With DFT (r2SCAN), we obtain for monoclinic Ag1 Pt3 Ti2 (space group C2/m, No. 12) a ρ_calc of 13.74 g/cm^3, a formation energy with respect to competing phases of 45 meV atom⁻¹, an atomization energy per atom of 5.68 eV atom⁻¹ and a DOS(E_F) of 0.44 per eV per atom.